Calculations on YCoSi3 in Cmmm with r²SCAN yield a ⟨q_Bader⟩(Y) of 1.68 e, a ⟨q_Bader⟩(Co) of -1.08 e and a ⟨q_Bader⟩(Si) of -0.20 e. Calculations on Mg3CrRh4 in P4/mmm with r²SCAN yield a ⟨q_Bader⟩(Mg) of 1.59 e, a ⟨q_Bader⟩(Cr) of 0.90 e and a ⟨q_Bader⟩(Rh) of -1.41 e. Calculations on NbW in Cmmm with r²SCAN yield a ⟨q_Bader⟩(Nb) of 0.50 e and a ⟨q_Bader⟩(W) of -0.50 e. Calculations on C31H24N9O in P1 with r²SCAN+rVV10 yield a ⟨q_Bader⟩(C) of 0.33 e, a ⟨q_Bader⟩(H) of 0.08 e, a ⟨q_Bader⟩(O) of -1.11 e and a ⟨q_Bader⟩(N) of -1.24 e. With r²SCAN, we obtain for EuZrS3 in Pnma a ⟨q_Bader⟩(Eu) of 1.58 e, a ⟨q_Bader⟩(Zr) of 2.16 e and a ⟨q_Bader⟩(S) of -1.25 e. With r²SCAN, we obtain for LiMg4PdAu2 in R-3m a ⟨q_Bader⟩(Li) of 0.85 e, a ⟨q_Bader⟩(Mg) of 1.55 e, a ⟨q_Bader⟩(Pd) of -1.61 e and a ⟨q_Bader⟩(Au) of -2.72 e. With r²SCAN, we obtain for Zr4Ir3Pt in Pm a ⟨q_Bader⟩(Zr) of 1.73 e, a ⟨q_Bader⟩(Ir) of -1.75 e and a ⟨q_Bader⟩(Pt) of -1.65 e. With r²SCAN, we obtain for V2FeAl in I4/mmm a ⟨q_Bader⟩(V) of 0.31 e, a ⟨q_Bader⟩(Fe) of -1.13 e and a ⟨q_Bader⟩(Al) of 0.51 e. Calculations on K2AgNp2Se6 in P-1 with r²SCAN+rVV10 yield a ⟨q_Bader⟩(K) of 0.81 e, a ⟨q_Bader⟩(Ag) of 0.46 e, a ⟨q_Bader⟩(Np) of 1.91 e and a ⟨q_Bader⟩(Se) of -0.98 e. Calculations on CaGa2(SeO3)4 in P-1 with r²SCAN yield a ⟨q_Bader⟩(Ca) of 1.70 e, a ⟨q_Bader⟩(Ga) of 2.05 e, a ⟨q_Bader⟩(Se) of 2.09 e and a ⟨q_Bader⟩(O) of -1.18 e. With r²SCAN, we obtain for BaYSn2 in P4/mmm a ⟨q_Bader⟩(Ba) of 1.15 e, a ⟨q_Bader⟩(Y) of 1.55 e and a ⟨q_Bader⟩(Sn) of -1.35 e. With r²SCAN, we obtain for YAuOTe in Cmme a ⟨q_Bader⟩(Y) of 2.13 e, a ⟨q_Bader⟩(Au) of -0.07 e, a ⟨q_Bader⟩(O) of -1.44 e and a ⟨q_Bader⟩(Te) of -0.62 e.